compound & symmetry & method & calculated minimum vertical gap between the valence and conduction bands [eV] \\
\hline
LaBO3 & R3m, rhombohedral & HSE06 & 6.44 \\